Computed values

W2MoN6 (space group Cmcm) by r2SCAN -> total magnetic moment per formula unit 0.00 μB
LaGdRu6Sn4 (space group P6/mmm) by r2SCAN (remark: another spin order may be lower) -> net moment per formula unit 9.96 μB